1. double perovskite barium nickel tungstate: LDA m_spin(Ni) 1.48 μ_B [measured: ordered moment 2.3 μB (perovskite, for Ni, neutron diffraction)]